Ti-Be compound TiBe13 in Fm-3c, No. 226 by r2SCAN+rVV10 => volume of the conventional unit cell (Z = 8) 963.2 Å³
Hg2ZnTe3 (mercury zinc telluride) in Imm2, No. 44 by Stillinger-Weber (force field) => volume of the unit cell (12 atoms) 381.7 Å³
Ba2Al in C2/m by PBEsol => volume of the conventional unit cell 544.9 Å³, number of atoms in the cell 12
FeNiB2 (iron nickel boride) in Pmn21, No. 31 by revPBE => conventional cell volume 64.18 Å³, number of formula units Z 2, volume per atom 8.022 Å³
BiAu3S3 in P-3m1 by r2SCAN+D4 => cell volume V 374.6 Å³, number of formula units Z 2
Bi6Se4S2Te3 in C2/m by r2SCAN+D3(BJ) => volume of the conventional unit cell (Z = 2) 908.2 Å³
Ba-Rh-Ga compound BaRh2Ga2 in I4/mmm, No. 139 by r2SCAN+rVV10 => unit cell volume 202.4 Å³, number of formula units Z 2
CoNi4Si10 (cobalt nickel silicide) in R-3m, No. 166 by GFN1-xTB (tight binding) => cell volume (hexagonal axes) 658.8 Å³, number of formula units Z 3, volume per atom 14.64 Å³